We ran r²SCAN+U on MoP2O7 (C2/c) and found that its electron density of states mass is 7.6 m_e, its effective density of conduction states at 300 K is 5.2e+20 per cm³, its distance to the next conduction band of its spin is 0.00 eV, its distance to the conduction bottom of the other spin is 1.19 eV, its hole mass is 5.0 m_e and its hole density of states mass is 3.7 m_e. We ran DFT (PBEsol) on RbCsAg2Au2P2 (C2, No. 5) and found that its bulk modulus is 34 GPa. We ran r2SCAN meta-GGA on Ag2CrO5 (C2/c) and found that its gap slope with pressure is -20.4 meV/GPa, its calculated gap slope with log volume is 1.11 eV, its calculated least direct gap slope with log volume is 0.40 eV, its log moment slope with log volume is 0.23 and its hydrostatic bulk modulus is 54.5 GPa. When KCdZn2(BO3)2F (P-31c, No. 163) is calculated with r2SCAN meta-GGA, the strongest infrared line is 1243 cm-1, the strongest infrared line's intensity is 5434 km/mol, the total infrared intensity is 7896 km/mol and the highest polar longitudinal frequency is 1356 cm-1. We ran r2SCAN meta-GGA on HgCo(SCN)4 (I-4, No. 82) and found that its mean on site force constant (Hg) is 69 N/m, its mean on site force constant (Co) is 233 N/m, its mean on site force constant (C) is 769 N/m, its mean on site force constant (N) is 653 N/m and its mean on site force constant (S) is 219 N/m. When PtSiBi (C2/m) is calculated with r2SCAN meta-GGA, the formation energy is -0.36 eV/atom. We ran r²SCAN+rVV10 on Ba2SrGa2As4 (C2/m, No. 12) and found that its rms displacement along one axis at 0 K (Ba) is 0.042 Å, its rms displacement along one axis at 0 K (Sr) is 0.043 Å, its rms displacement along one axis at 0 K (Ga) is 0.045 Å and its rms displacement along one axis at 0 K (As) is 0.044 Å. When SrCa(O2)2 (C2/m) is calculated with r2SCAN meta-GGA, the elastic constant (C11) is 158 GPa, the elastic constant (C12) is 51.2 GPa, the elastic constant (C13) is 79.1 GPa, the elastic constant (C22) is 219 GPa, the elastic constant (C23) is 43.0 GPa and the elastic constant (C33) is 73.8 GPa. We ran CCSD(T) embedded in RPA+ on vacancy-assisted diffusion of substitutional Sn on In sites in InP (zinc-blende, charge state -2) (remark: The region's orbitals weren't clearly set apart from the rest in both structures, so the two regions may not be alike; this method missed its lab check) and found that its migration barrier (in all three dimensions) is 1.97 eV. When Zn2Ga2Sn2Sb5As (C2, No. 5) is calculated with PET-OMat-S (machine-learned potential), the lowest optical phonon at the zone centre (negative if imaginary) is 37.85 cm⁻¹. When a substitutionally disordered alloy of Sc0.923Al0.077N (Fm-3m, No. 225) is calculated with HSE06 hybrid DFT, the calculated band gap is 1.06 eV. When the (11-20) face of InGa3N2Sb2 (R3m, No. 160) (film thickness 3.8 Å) is calculated with DFT (PBEsol), the surface ionization energy is 5.10 eV. We ran DFT (PBEsol) on TaW2Ru (C2/m, No. 12) and found that its volume is 15.6 Å³/atom. We ran DFT (PBEsol) on Cs4ZnCdSb2H2 (Pm, No. 6) (uniaxial [001] strain of +1%) and found that its energy relative to the unstrained cell is 0.102 meV/atom and its uniaxial stress, positive in tension is 0.117 GPa. When HfWO4 (I41/amd) (start: r²SCAN) is calculated with G0W0@r²SCAN, the band gap by G0W0 from r2SCAN is 2.65 eV, the least direct gap within one spin by G0W0 from r2SCAN is 3.52 eV, the splitting of the conduction edge between the spins by G0W0 from r2SCAN is 0.58 eV and the splitting of the valence edge between the spins by G0W0 from r2SCAN is 2.34 eV. We ran HSE06 hybrid DFT on C12H20Cl2ORuS (P-1, No. 2) and found that its calculated band gap is 3.62 eV. We ran r2SCAN meta-GGA on Mn2Si (Pnma) and found that its nearest neighbours (Mn–Si) is 2.39 Å. We ran rev-vdW-DF2 on W4VB6 (Cmmm, No. 65) and found that its density of states within about 0.4 eV of the Fermi level is 0.392 states/eV per atom. When the (010) face of TaSn2 (Fddd, No. 70) is calculated with r2SCAN meta-GGA, the surface energy is 1.22 J/m2. We ran r2SCAN meta-GGA on YTiRu2 (P4/mmm) and found that its interband ε2 (0.5 eV) is 25, its interband ε2 (0.75 eV) is 21, its interband ε2 (1 eV) is 12, its interband ε2 (1.25 eV) is 19, its interband ε2 (1.5 eV) is 17 and its interband ε2 (2 eV) is 25. When Sr2In2Al (C2/m, No. 12) is calculated with r2SCAN meta-GGA, the elastic constant (C44) is 34.0 GPa, the elastic constant (C55) is 25.0 GPa, the elastic constant (C66) is 24.3 GPa, the elastic constant (C15) is -2.4 GPa, the elastic constant (C25) is 4.3 GPa and the elastic constant (C35) is -1.7 GPa. When FrInTe2 (P63/mmc, No. 194) is calculated with r2SCAN meta-GGA, the volume is 38.8 Å³/atom. We ran DD-RSH-CAM+SOC on ordered GaSe0.5S0.5 (R3m, No. 160) (uniaxial [1-100] strain of +0.5%) and found that its calculated smallest direct gap is 2.357 eV. We ran SOGGA on Sr3Se2Te (P-3m1, No. 164) and found that its calculated band gap is 1.52 eV.